r2SCAN+U predicts that AcMn₂O₈Sr₃ [Amm2] (remark: may be too low, without LO-TO splitting) has a phonon cutoff frequency of 571 cm-1. DFT-r2SCAN predicts that KPr(SO4)2 [P-1] has a phonon cutoff frequency of 1257 cm-1, a highest LO phonon frequency at Γ of 1257 cm-1, an average phonon frequency ⟨ω⟩ of 476 cm-1, a Debye characteristic temperature from the first moment of the phonon spectrum of 913 K, a width of the largest phonon bandgap of 328 cm-1 and a zero-point energy of 88.5 meV/atom. DFT-r2SCAN gives V2O5 [Cc] a phonon cutoff frequency of 1083 cm-1, a highest LO phonon frequency at Γ of 1083 cm-1, an average phonon frequency ⟨ω⟩ of 413 cm-1, a Debye characteristic temperature from the first moment of the phonon spectrum of 792 K, a width of the largest phonon bandgap of 126 cm-1 and a zero-point energy of 76.8 meV/atom. DFT-r2SCAN gives ordered Mg₀.₅Zn₀.₅O [R-3m] a phonon cutoff frequency of 657 cm-1, a highest LO phonon frequency at Γ of 657 cm-1, an average phonon frequency ⟨ω⟩ of 335 cm-1, a Debye characteristic temperature from the first moment of the phonon spectrum of 643 K, a width of the largest phonon bandgap of 0 cm-1 and a zero-point energy of 62.3 meV/atom. DFT-r2SCAN predicts that CaB2S4 [Cccm] has a phonon cutoff frequency of 801 cm-1, an average phonon frequency ⟨ω⟩ of 357 cm-1, a Debye characteristic temperature from the first moment of the phonon spectrum of 684 K, a width of the largest phonon bandgap of 143 cm-1, a zero-point energy of 66.4 meV/atom and a c_V(298 K) of 0.702 J/(g K). r2SCAN+U gives Mg2VO4 [I41/amd] a phonon cutoff frequency of 827 cm-1, a highest LO phonon frequency at Γ of 823 cm-1, an average phonon frequency ⟨ω⟩ of 401 cm-1, a Debye characteristic temperature from the first moment of the phonon spectrum of 769 K, a width of the largest phonon bandgap of 17 cm-1 and a zero-point energy of 74.6 meV/atom. DFT-r2SCAN predicts that Hf₃O₈Sr₂ [C2/m] has a phonon cutoff frequency of 671 cm-1, an average phonon frequency ⟨ω⟩ of 325 cm-1, a Debye characteristic temperature from the first moment of the phonon spectrum of 624 K, a width of the largest phonon bandgap of 0 cm-1, a zero-point energy of 60.5 meV/atom and a c_V(298 K) of 0.306 J/(g K). DFT-r2SCAN predicts that Be₂MgSe₃ [Cc] has a phonon cutoff frequency of 545 cm-1, a highest LO phonon frequency at Γ of 533 cm-1, an average phonon frequency ⟨ω⟩ of 270 cm-1, a Debye characteristic temperature from the first moment of the phonon spectrum of 518 K, a width of the largest phonon bandgap of 80 cm-1 and a zero-point energy of 50.2 meV/atom. r2SCAN+U predicts that BaMnO₈P₂ [P-3] has a phonon cutoff frequency of 1145 cm-1, an average phonon frequency ⟨ω⟩ of 482 cm-1, a Debye characteristic temperature from the first moment of the phonon spectrum of 924 K, a width of the largest phonon bandgap of 283 cm-1, a zero-point energy of 89.6 meV/atom and a c_V(298 K) of 0.515 J/(g K). r2SCAN+U predicts that Ba2CaCuCr2F14 [C2/c] has a phonon cutoff frequency of 618 cm-1, a highest LO phonon frequency at Γ of 618 cm-1, an average phonon frequency ⟨ω⟩ of 271 cm-1, a Debye characteristic temperature from the first moment of the phonon spectrum of 520 K, a width of the largest phonon bandgap of 34 cm-1 and a zero-point energy of 50.4 meV/atom. r2SCAN+rVV10 gives Ba₃BrInSe₄ [I4/mcm] a phonon cutoff frequency of 257 cm-1, a highest LO phonon frequency at Γ of 257 cm-1, an average phonon frequency ⟨ω⟩ of 104 cm-1, a Debye characteristic temperature from the first moment of the phonon spectrum of 199 K, a width of the largest phonon bandgap of 71 cm-1 and a zero-point energy of 19.3 meV/atom. DFT-r2SCAN gives BrHN₂Sr₄ [R-3m] a phonon cutoff frequency of 823 cm-1, a highest LO phonon frequency at Γ of 823 cm-1, an average phonon frequency ⟨ω⟩ of 231 cm-1, a Debye characteristic temperature from the first moment of the phonon spectrum of 443 K, a width of the largest phonon bandgap of 42 cm-1 and a zero-point energy of 43.0 meV/atom.